Compound & Symmetry & Theory & Result \\
\hline
orthorhombic PdS$_2$ & - & r2SCAN & cell volume V 241.7 Å³; number of formula units Z 4 \\
ordered Cd$_{0.2}$Hg$_{0.8}$S & R3m & Stillinger-Weber (force field) & unit-cell volume (hexagonal axes) 752.3 Å³; number of atoms in the cell 30 \\
CuTa2W5 & Pm & r2SCAN & volume of the conventional unit cell (Z = 1) 127.5 Å³; volume per atom 15.94 Å³ \\
LiGaO$_2$ & Fd-3m & r2SCAN & unit cell volume (64 atoms) 560.0 Å³; volume per atom 8.750 Å³ \\
K$_3$Sr$_{16}$Sm$_5$SbAsS$_{22}$ & Cm & r2SCAN+rVV10 & cell volume 2618 Å³; number of atoms in the cell 96; volume per atom 27.27 Å³ \\
KPt$_7$(CN)$_{15}$ & C2 & r2SCAN & cell volume 1392 Å³; number of formula units Z 2; volume per atom 18.32 Å³ \\
HfTi$_7$N$_8$ & P2/m & GFN1-xTB (tight binding) & unit cell volume 147.9 Å³; number of formula units Z 1; volume per atom 9.244 Å³ \\
Tl$_3$Fe$_4$F$_{13}$ & I4/mmm & r2SCAN & conventional cell volume (40 atoms) 539.6 Å³ \\
ScGaSnO$_5$ & P2/m & PBE & unit cell volume 414.4 Å³; number of atoms in the cell 32 \\
Bi2OS2 & P4/nmm & r2SCAN & cell volume 220.5 Å³; number of formula units Z 2 \\
Sn3PtS7Te & R3m & Hartree-Fock & volume of the conventional unit cell (hexagonal axes) 900.5 Å³; number of formula units Z 3 \\
Bi$_3$SbSe$_2$Te$_4$ & R3m & SevenNet-l3i5+D3(BJ) (machine-learned potential) & unit cell volume (hexagonal axes) 928.8 Å³; number of formula units Z 3 \\
TiTaCo$_6$ & P4/mmm & SevenNet-l3i5 (machine-learned potential) & conventional cell volume 95.27 Å³; number of atoms in the cell 8 \\
K2NaOBr & P4/mmm & LDA & cell volume V (Z = 1) 115.7 Å³ \\
ordered PbHf$_{0.5}$Ti$_{0.5}$O$_3$ & Amm2 & MACE-MPA-0 (machine-learned potential) & conventional cell volume 279.5 Å³; number of atoms in the cell 20 \\
B2 CuTi & Pm-3m & PBEsol & cell volume V (Z = 1) 28.13 Å³; volume per atom 14.07 Å³ \\
LiInTe$_2$ & R3m & PET-OMat-S (machine-learned potential) & unit cell volume (hexagonal axes, 12 atoms) 408.4 Å³; volume per atom 34.03 Å³ \\
Sn$_3$PbSSe$_2$Te & Pmmm & PBEsol & cell volume (Z = 1) 217.6 Å³; volume per atom 27.20 Å³ \\
CdInAsTe & R3m & PBEsol & unit cell volume (hexagonal axes, Z = 3) 373.0 Å³ \\
CaAuGaO$_4$ & P2$_1$/c & r2SCAN & cell volume (Z = 4) 353.6 Å³ \\
Nb$_3$Ru & Fm-3m & BEEF-vdW & volume of the unit cell (16 atoms) 270.4 Å³ \\
GeZr$_2$O$_6$ & C222 & PBE & volume of the conventional unit cell (Z = 2) 408.6 Å³ \\
Cs$_5$AuO$_2$Se & P4/mmm & MACE-MPA-0 (machine-learned potential) & conventional cell volume (Z = 1) 350.5 Å³; volume per atom 38.95 Å³ \\
CuCoSn$_4$ & I422 & optB86b-vdW & volume of the conventional unit cell (12 atoms) 232.5 Å³ \\